Within r2SCAN+rVV10 with HSE06 band edges, Ag vacancy in Ag2SnTe2Se [Cmc21] (in the growth that favours it most) is found to have an energy of defect formation with the Fermi level at the gap centre of 0.30 eV.
Pt2Ag5 [C2/m] was studied in r2SCAN meta-GGA, where its a-axis length equals 9.133 Å, its b lattice parameter equals 4.073 Å, its c-axis lattice parameter equals 6.300 Å, its ρ_calc equals 13.27 g/cm3, its mean distance to the closest neighbouring atom equals 2.818 Å and its β angle of the conventional unit cell equals 96.84 degrees.
Within r2SCAN meta-GGA, a neutral H interstitial in LaCoNi [P-6m2] (24-atom cell, from the pure elements) (remark: doubtful: it includes the strain energy of another functional's geometry) is found to have a defect formation energy of -0.35 eV.
C15H16N2 [P-1, triclinic] was studied in r2SCAN+rVV10, where its rate of change of the band gap with pressure equals -80.8 meV/GPa, its theoretical volumetric deformation potential of the energy gap equals 0.90 eV, its theoretical direct band gap deformation potential ∂E_g,dir/∂ln V equals 0.79 eV and its incompressibility K equals 11.2 GPa.
Al2Ni [Immm, orthorhombic] was studied in DFT-LDA, where its average volume per atom equals 13.5 Å³ per atom.
Within r2SCAN+rVV10 with HSE06 band edges, the rhombohedral LaAlO3 (11-20)/CuInS2 (110) heterointerface, fit 2 is found to have a valence band offset ΔE_v (positive if lower in CuInS2) of -2.45 eV and a conduction band offset ΔE_c (positive if lower in CuInS2) of 1.60 eV.
Within r2SCAN+DMFT at 600 K with a fixed double counting, paramagnetic, Co3VTi2H5 [P4/nmm, tetragonal] (double counting: fixed, bands: r2scan, kelvin: 600) is found to have an energy gap from paramagnetic DMFT of 0.0 eV, a largest long-lived local moment of the paramagnet along a single axis from dynamical mean-field theory of 1.01 μ_B and a max. local √⟨m_z²⟩ (DMFT) of 1.88 μ_B.
Within r2SCAN+rVV10 with HSE06 band edges, the point defect N(O) in Bi2WO10Te2 [C2/c, monoclinic] (8f lattice site located at 0.22, -0.0, 0.45) is found to have a (2+/3+) CTL below the CBM of 3.44 eV.
MgCO3 [P321, trigonal] (temperature: 300 K) was studied in r2SCAN meta-GGA, where its a-axis lattice thermal conductivity equals 10 W/(m K), its κ_lat (b axis) equals 10 W/(m K) and its κ_lat (c axis) equals 8.2 W/(m K). When MgCO3 (magnesite, R-3c) is measured, the thermal conductivity is 5.84 W/(m K) (293 K) and the thermal conductivity is 5.83 W/(m K).
Within r2SCAN meta-GGA, Ag2CoRb3H9 [R-3m, rhombohedral] is found to have a mean Bader basin volume V_Bader of Rb of 26.8 Å³, a mean Bader basin volume V_Bader of Co of 10.8 Å³, a mean Bader basin volume V_Bader of Ag of 21.1 Å³ and a mean Bader basin volume V_Bader of H of 8.9 Å³.
Within r2SCAN+rVV10, MnHoO3 [Pnma, orthorhombic] (remark: 4f moments left out) is found to have a maximum on-site magnetic moment of 3.23 μ_B, a saturation magnetization of 0.00 T and a FM stabilisation energy against the most favourable competing order of -7 meV per magnetic atom.
The point defect Hg(Zn)^0 (site 1 of 5) in Zn5HgSe6 [P1, triclinic] (24 atoms per supercell, pure elements as reference) was studied in vdW-DF2 (remark: doubtful: it includes the strain energy of another functional's geometry), where its defect formation energy equals 2.25 eV.
SrBa2O3 [P-3m1, trigonal] was studied in evGW0@r2SCAN, where its theoretical E_g^dir equals 4.047 eV.
Within r2SCAN meta-GGA, columbite Nb2CaO6 is found to have a B/G ratio of 1.97, a longitudinal wave velocity of 6.19 km/s, a transverse wave speed c_T of 3.41 km/s, a mean sound velocity v_m of 3.80 km/s, a θ_D of 486 K and a κ_min of 1.3 W/(m K).
Na3V2MnO6 [P-1] was studied in PBE+U, where its a-axis length equals 3.026 Å, its b lattice parameter equals 6.469 Å and its c-axis lattice parameter equals 7.227 Å.
Within r2SCAN meta-GGA, a random alloy of Sn0.881Hf0.119O2 [P42/mnm] is found to have an E_mix of 7.2 meV atom⁻¹, a mixing enthalpy interaction parameter of 0.206 eV per shared site, a ρ_calc of 7.19 g/cm3 and a departure of the cell volume from Vegard's law (positive if larger) of 0.1 %.
Within r2SCAN+U, a tavorite-type FeSO4F(10-1) slab [C2/c, monoclinic] (O termination above FeSO2F) is found to have an out-of-plane displacement of outer oxygen atoms (positive away from the slab centre) of 0.09 Å.
Within vdW-DF2, SnFeLaBaO6 [Pc, monoclinic] (FM) is found to have a highest spin magnetic moment among all atomic sites of 4.005 μ_B.
Within PBEsol+DMFT at 600 K with a fixed double counting, Mn2MoB4 [Immm, orthorhombic] is found to have a magnetic-ion contribution to the states at the poorer edge of the DMFT gap (0 if there is no gap or a wide band sets it) of 0.00 % and a DMFT average long-lived local moment per Mn atom of 1.53 μ_B.
Within HSE06 hybrid DFT, vanadium substituting for Hf in a-Hf–O (33.3 at.% Hf and 66.7 at.% O) (site-averaged) (remark: this method missed its lab check; a learned potential made the glass) is found to have a vertical level position in the gap measured from E_V, charge change -1 to 0 of 1.49 eV, a vertical charge transition level below the CBM, charge -1 to 0 of 4.12 eV, a vertical level position in the gap measured from E_V, charge change -2 to -1 of 3.06 eV and a vertical charge transition level below the CBM, charge -2 to -1 of 2.56 eV.
NbWB2 [Amm2] was studied in r2SCAN meta-GGA, where its absorptive part ε_2 of the interband dielectric function averaged from 800 to 2500 nm equals 34.
Within r2SCAN meta-GGA, ZnAg3La2 [Pmm2, orthorhombic] is found to have a second-order elastic constant C44 of 20.2 GPa, a second-order elastic constant C55 of 19.9 GPa and a second-order elastic constant C66 of 20.3 GPa.
CsTmO2 [R-3m] was studied in OFR2, where its magnetic moment per atom equals 0.50 μB per atom.
Within r2SCAN+rVV10, IrRuBa2Ge2 [P-4m2, tetragonal] is found to have a Ge quadrupolar coupling magnitude of 5.00 MHz and a highest pure quadrupole resonance frequency of germanium of 0.778 MHz.